Calculated properties

With r2SCAN meta-GGA, we obtain for GeNb2O6 (No. 15) a formation energy of -2.54 eV/atom. With PET-MAD-S 1.6 (machine-learned potential), we obtain for Ba2CaSnSe4 (No. 10) a formation energy of -1.85 eV/atom. Calculations on Zr5NbC5 (C2/m) with SevenNet-0 (machine-learned potential) yield a formation energy of -0.74 eV/atom. Calculations on TaAl2 (No. 141) with r2SCAN meta-GGA yield a formation energy of -0.27 eV/atom. Calculations on CsLiMgPo2 (No. 119) with r2SCAN+rVV10 yield a formation energy of -1.07 eV/atom. With r2SCAN+rVV10, we obtain for Nb3PoBr3Cl4 (No. 156) a formation energy of -1.27 eV/atom. With r2SCAN meta-GGA, we obtain for WPt2Cu (P4/mmm) a formation energy of -0.27 eV/atom. With r2SCAN+U+rVV10, we obtain for RbMn(O2)Cl3 (Pcca) a formation energy of -1.28 eV/atom.